Calculated properties

compound & space group & system & theory & result \\
\hline
monoclinic InUI6 & No. 12 & - & r2SCAN+rVV10 & d_interlayer (bulk) 6.34 Å; distance of closest approach between atoms of different layers 4.23 Å \\
monoclinic VHf2S2Se4 & No. 5 & - & rVV10 & minimum optical phonon frequency ω_min at the Γ point (imaginary modes negative) 56.04 cm-1 \\
triclinic Zn2CdHg2Se2Te3 & No. 1 & P1 ordering, 59% unlike pairs & Stillinger-Weber (force field) & incompressibility 53 GPa \\
cubic Ga3AlSb4 & No. 215 & - & HSE06 + spin-orbit coupling & undoped thermopower S at 600 K with relaxation time inversely proportional to the DOS -351 μV/K; undoped thermopower S at 900 K with relaxation time inversely proportional to the DOS -234 μV/K \\
rhombohedral MgHgO2 & No. 166 & - & r2SCAN meta-GGA & Frohlich constant for electrons 0.847; polaron binding energy E_pol (electron) 58 meV; polaron-renormalized electron effective mass 0.54 m_e; hole Fröhlich parameter αh 1.75; polaron binding energy Ep (holes) 119 meV; polaronic hole mass 3.3 m_e \\
monoclinic Ti(PO4)F & No. 15 & - & r2SCAN meta-GGA & high-frequency relative permittivity 3.77; ionic permittivity 12.6; refractive index 1.94; linear birefringence 0.203; reflectivity below the band gap 0.103; high-frequency polarizability α∞ 9.61 Å³ per formula unit \\
monoclinic V2Ni8Ge & No. 12 & - & r2SCAN meta-GGA & ε2^inter(0.5 eV) 103; ε2^inter(0.75 eV) 69; ε2^inter(1 eV) 51; ε2^inter(1.25 eV) 46; ε2^inter(1.5 eV) 40; ε2^inter(2 eV) 33 \\
Cs2AgIrCl6 & P-3m1 & - & HSE06 hybrid DFT & average volume per atom 31.7 Å³ per atom \\